DFT results

Co6MnTi5 in Cmmm / DFT-r2SCAN / Ti 3d contribution to N(E_F) in states per eV per Ti atom 0.62 / Mn 3d contribution to N(E_F) in states per eV per Mn atom 0.22 / Co 3d contribution to N(E_F) in states per eV per Co atom 0.16
Al2CuBa in Cmcm / DFT-r2SCAN / Ba 5d contribution to N(E_F) in states per eV per Ba atom 0.66 / Cu 3d contribution to N(E_F) in states per eV per Cu atom 0.096 / Al 3p contribution to N(E_F) in states per eV per Al atom 0.44
Nb2TiSe2S4 in R3m / r²SCAN+rVV10 / Ti 3d contribution to N(E_F) in states per eV per Ti atom 0.036 / Nb 4d contribution to N(E_F) in states per eV per Nb atom 1.10 / Se 4p contribution to N(E_F) in states per eV per Se atom 0.018 / S 3p contribution to N(E_F) in states per eV per S atom 0.13
AlCuSc in P-62m / DFT-r2SCAN / Sc 3d contribution to N(E_F) in states per eV per Sc atom 0.57 / Cu 3d contribution to N(E_F) in states per eV per Cu atom 0.066 / Al 3p contribution to N(E_F) in states per eV per Al atom 0.26
CuRh5Mg6 in Immm / DFT-r2SCAN / Rh 4d contribution to N(E_F) in states per eV per Rh atom 0.55 / Cu 3d contribution to N(E_F) in states per eV per Cu atom 0.077
MoTiZr in Imma / DFT-r2SCAN / Zr 4d contribution to N(E_F) in states per eV per Zr atom 1.13 / Ti 3d contribution to N(E_F) in states per eV per Ti atom 1.16 / Mo 4d contribution to N(E_F) in states per eV per Mo atom 0.58
V4P3 in C2/m / DFT-r2SCAN / V 3d contribution to N(E_F) in states per eV per V atom 0.82 / P 3p contribution to N(E_F) in states per eV per P atom 0.080
Pt3CoLa4 in Pmm2 / DFT-r2SCAN / La 5d contribution to N(E_F) in states per eV per La atom 0.76 / La 4f contribution to N(E_F) in states per eV per La atom 0.079 / Pt 5d contribution to N(E_F) in states per eV per Pt atom 0.11 / Co 3d contribution to N(E_F) in states per eV per Co atom 0.47
ZnAuNiNb in P4mm / DFT-r2SCAN / Nb 4d contribution to N(E_F) in states per eV per Nb atom 1.15 / Ni 3d contribution to N(E_F) in states per eV per Ni atom 0.80 / Au 5d contribution to N(E_F) in states per eV per Au atom 0.13 / Zn 3d contribution to N(E_F) in states per eV per Zn atom 0.008
RuAu2F8 in P-1 / r²SCAN+rVV10 / Au 5d contribution to N(E_F) in states per eV per Au atom 0.19 / Ru 4d contribution to N(E_F) in states per eV per Ru atom 0.50 / F 2p contribution to N(E_F) in states per eV per F atom 0.051
W5Ta6Ge in Immm / DFT-r2SCAN / Ta 5d contribution to N(E_F) in states per eV per Ta atom 0.41 / W 5d contribution to N(E_F) in states per eV per W atom 0.48 / Ge 4s contribution to N(E_F) in states per eV per Ge atom 0.041 / Ge 4p contribution to N(E_F) in states per eV per Ge atom 0.27
Sc4BiN2S in P-6m2 / DFT-r2SCAN / Bi 6s contribution to N(E_F) in states per eV per Bi atom 0.027 / Bi 6p contribution to N(E_F) in states per eV per Bi atom 0.48 / Sc 3d contribution to N(E_F) in states per eV per Sc atom 0.84 / N 2p contribution to N(E_F) in states per eV per N atom 0.053 / S 3p contribution to N(E_F) in states per eV per S atom 0.056
infinite-layer NiNdO2 / r²SCAN+U / Nd 5d contribution to N(E_F) in states per eV per Nd atom 0.14 / Ni 3d contribution to N(E_F) in states per eV per Ni atom 0.33 / O 2p contribution to N(E_F) in states per eV per O atom 0.011
Ti2V2C3 in C2/m / DFT-r2SCAN / Ti 3d contribution to N(E_F) in states per eV per Ti atom 0.35 / V 3d contribution to N(E_F) in states per eV per V atom 0.84 / C 2p contribution to N(E_F) in states per eV per C atom 0.059
Bi2PtSe in R-3m / r²SCAN+rVV10 / Pt 5d contribution to N(E_F) in states per eV per Pt atom 0.19 / Bi 6s contribution to N(E_F) in states per eV per Bi atom 0.026 / Bi 6p contribution to N(E_F) in states per eV per Bi atom 0.50 / Se 4p contribution to N(E_F) in states per eV per Se atom 0.32
AlRbSi in P4/nmm / DFT-r2SCAN / Al 3p contribution to N(E_F) in states per eV per Al atom 0.052 / Si 3p contribution to N(E_F) in states per eV per Si atom 0.32